Calculated properties

| Crystal | Space group | Functional | Remark | Energy released on O2 uptake [eV per molecule] |
|---|---|---|---|---|
| monoclinic GaBeCuSe3 | Cm, #8 | r²SCAN+rVV10 | the crystal is unstable | 8.62 |